[vdW-DF-C09] BaGe3Rh (I4mm): unit cell volume (10 atoms) = 211.3 Å³
[r²SCAN] double perovskite Ba2INaO6: unit cell volume = 581.2 Å³, number of formula units Z = 4
[r²SCAN] Pu2AlSi2 (P4/mbm): unit cell volume (10 atoms) = 204.3 Å³, volume per atom = 20.43 Å³
[LDA] In2PTe (P4/mmm): unit cell volume = 97.07 Å³, number of formula units Z = 1
[r²SCAN+rVV10] Ba2Ni3Pt (R-3m): unit cell volume (hexagonal axes) = 330.8 Å³, number of atoms in the cell = 18
[GGA-PBEsol] CsW2O6 (Fd-3m): unit cell volume = 1108 Å³, number of atoms in the cell = 72
[HSE06] PbSb2O6-type CaO6Sb2 (P-31m): unit cell volume (9 atoms) = 120.6 Å³
[r²SCAN+U] FeO8W2Y (P-1): unit cell volume = 288.5 Å³, number of atoms in the cell = 24